Computed values

VPd2Au (space group Cmcm, No. 63) | HSE (remark: not the ground state) | magnetic moment 2.54 μB/formula unit
Am2(CN2)Cl2 (space group C2/m, No. 12) | r²SCAN | net magnetic moment 14.0 μB per formula unit
R-phase BiFeO3 | BLYP (remark: not the ground state) | total magnetic moment 3.60 μB per formula unit
SrGd2NiO5 (space group Immm, No. 71) | BEEF-vdW (remark: another spin order may be lower) | net moment per formula unit 15.99 μB
Li2Co(CO3)(SO4) (space group P2_1/m, No. 11) | r2SCAN+U | total spin moment 0.00 μB per formula unit
BaMnAsBi (space group I4/mmm, No. 139) | vdW-DF-C09 | magnetic moment 0.00 μB per formula unit
cubic spinel CdCr2O4 | AM05 (remark: in its own antiferromagnetic order) | total spin moment 0.00 μB/formula unit
AgHoO2 (space group R-3m, No. 166) | PBEsol+SOC (remark: not the ground state) | net magnetic moment 3.87 μB per formula unit
WSi2 (space group Cccm, No. 66) | r²SCAN | net moment 0.00 μB/formula unit
antifluorite K2O | r²SCAN | total magnetic moment per formula unit 0.00 μB
antiperovskite Mn4N (space group Pm-3m) | HSE | net magnetic moment 15.02 μB per formula unit
Hf5PbSnB8 (space group P-6m2, No. 187) | r²SCAN | magnetic moment 0.00 μB/formula unit
TaCoGe (space group P4/nmm, No. 129) | r²SCAN | magnetic moment 0.00 μB per formula unit
Hf2Nb2CrN5 (space group I4/mmm, No. 139) | LDA (remark: another spin order may be lower) | net magnetisation 1.96 μB per formula unit
LaTi7Ta8C16 (space group P-1, No. 2) | GGA-PBEsol | magnetic moment per formula unit 0.00 μB
GdN (space group Fm-3m, No. 225) | GGA-PBEsol | total spin moment 6.99 μB per formula unit